First-principles data

At the DFT (r2SCAN) level, Sc₂CS in R3̄m, No. 166 shows a magnetic moment per formula unit of 0.00 μB. According to hybrid DFT (HSE06), RaBaW₂O₈ in I4̄, No. 82 has a net magnetic moment of 0.00 μB/formula unit.